RbFeMo2O8 (space group P-3m1) / DFT (PBEsol) (remark: the highest of several in any direction) / ωLO(q → 0): 951 1/cm